DFT-HSE06 run on KIrS2 (space group R3m), +3% uniaxial strain along [0001], other dimensions held finished: lowest Γ-point phonon frequency excluding acoustic modes (imaginary reported as negative) = 91.35 1/cm
DFT-PBEsol run on Pt3Ni2 (space group C2/m), on the lattice of Rh3Ni2 finished: lowest Γ-point phonon frequency excluding acoustic modes (imaginary reported as negative) = 127.4 1/cm
SG4 run on Sn₅SSe₃Te (space group R3m), uniaxial [0001] strain of +1.5% finished: lowest Γ-point phonon frequency excluding acoustic modes (imaginary reported as negative) = 38.66 1/cm
SevenNet-0 (machine-learned potential) run on Sc₆Sn₂C (space group Fm-3m) finished: lowest Γ-point phonon frequency excluding acoustic modes (imaginary reported as negative) = 62.25 1/cm
GFN1-xTB (tight binding) run on In4P3Sb (space group I-42m) finished: lowest Γ-point phonon frequency excluding acoustic modes (imaginary reported as negative) = 26.33 1/cm
SevenNet-0 (machine-learned potential) run on HfSc₃Ni₂ (space group Fmm2) finished: lowest Γ-point phonon frequency excluding acoustic modes (imaginary reported as negative) = 79.94 1/cm
DFT-HSE06 run on Mg₂Pb₂SSe₃ (space group P3m1), at the lattice parameters of Mg₂Hg₂SSe₃ finished: lowest Γ-point phonon frequency excluding acoustic modes (imaginary reported as negative) = -37.85 1/cm
PET-OMAD-S (machine-learned potential) run on TaZn₇ (space group Fm-3m) finished: lowest Γ-point phonon frequency excluding acoustic modes (imaginary reported as negative) = 24.20 1/cm
DFT-PBEsol run on K₂PdF₃Cl (space group Amm2) finished: lowest Γ-point phonon frequency excluding acoustic modes (imaginary reported as negative) = 69.30 1/cm
DFT-HSE06 run on In3S2 (space group R-3m) finished: lowest Γ-point phonon frequency excluding acoustic modes (imaginary reported as negative) = 37.47 1/cm
SevenNet-l3i5 (machine-learned potential) run on FeSbP (space group Pmn21) finished: lowest Γ-point phonon frequency excluding acoustic modes (imaginary reported as negative) = 83.48 1/cm
BEEF-vdW run on RuRh₃ (space group Cmmm) finished: lowest Γ-point phonon frequency excluding acoustic modes (imaginary reported as negative) = 117.7 1/cm
HSEsol run on ZrFeRhGa (space group F-43m), (001) plane strained biaxially by +0.75% finished: lowest Γ-point phonon frequency excluding acoustic modes (imaginary reported as negative) = 193.6 1/cm
DFT-PBEsol run on Ba2PtAu (space group Amm2) finished: lowest Γ-point phonon frequency excluding acoustic modes (imaginary reported as negative) = 53.28 1/cm
DFT-r2SCAN run on MgAg₂SnSe₄ (space group I-42m), (100) plane strained biaxially by +0.5% finished: lowest Γ-point phonon frequency excluding acoustic modes (imaginary reported as negative) = 35.30 1/cm
SevenNet-l3i5+D3(BJ) (machine-learned potential) run on BiTeF (space group P3m1) finished: lowest Γ-point phonon frequency excluding acoustic modes (imaginary reported as negative) = 101.4 1/cm
HISS+SOC run on CsMgAgS₂ (space group Cmme), (010) plane strained biaxially by -3% finished: lowest Γ-point phonon frequency excluding acoustic modes (imaginary reported as negative) = 28.93 1/cm
BEEF-vdW run on Ag₃TlHfS₄ (space group P-43m) finished: lowest Γ-point phonon frequency excluding acoustic modes (imaginary reported as negative) = 27.79 1/cm
DFT-PBEsol run on scandium oxysulfide (Sc₂O₂S) (space group P6₃/mmc) finished: lowest Γ-point phonon frequency excluding acoustic modes (imaginary reported as negative) = 100.3 1/cm, Tr(κL)/3 at 300 K = 15.71 W/(m·K), lattice thermal conductivity κ⊥ (normal to c) at 300 K = 17.66 W/(m·K), c-axis κ_lat at 300 K = 11.81 W/(m·K), orientation-averaged phonon thermal conductivity at 300 K for isotopically pure material = 15.89 W/(m·K)
DFT-PBEsol run on CoPt2Ni (space group P2/m), +2.4% biaxial strain in the (001) plane finished: lowest Γ-point phonon frequency excluding acoustic modes (imaginary reported as negative) = 74.74 1/cm
DFT-HSE06 run on YInO3 (space group Pnma), +1.5% biaxial strain in the (001) plane finished: lowest Γ-point phonon frequency excluding acoustic modes (imaginary reported as negative) = 72.31 1/cm
DFT-r2SCAN run on NiPtB₂ (space group I-4m2), 4.5 GPa finished: lowest Γ-point phonon frequency excluding acoustic modes (imaginary reported as negative) = 151.1 1/cm
Stillinger-Weber (force field) run on CdZn₃Se₂Te₂ (space group Cm), (001) plane strained biaxially by +3.6% finished: lowest Γ-point phonon frequency excluding acoustic modes (imaginary reported as negative) = 69.28 1/cm
DFT-PBEsol run on Al2Sn2Se3S (space group Fmm2), -4.5% uniaxial strain along [010] finished: lowest Γ-point phonon frequency excluding acoustic modes (imaginary reported as negative) = 50.70 1/cm